DFT results

r2SCAN+rVV10 predicts that rhombohedral KIrS2 [R-3m, No. 166] has an enthalpy of formation of -0.9 eV/atom. a fit to the RPA's screening (on r2SCAN's bands) gives monoclinic TlPaOCl4 [C2/m, No. 12] a screening wavenumber of 1.26 Å⁻¹. r2SCAN+rVV10 gives Nb2B2C [R-3m] a mass density of 7.29 g/cm³, a cohesive energy Ec of 7.49 eV/atom and a total density of states (TDOS) at EF of 0.34 per eV per atom. PBEsol, Reuss's bound at 300 K gives orthorhombic Nd3B2N4 [Immm, No. 71] a PBEsol Reuss bulk modulus KR at 300 K of 150 GPa.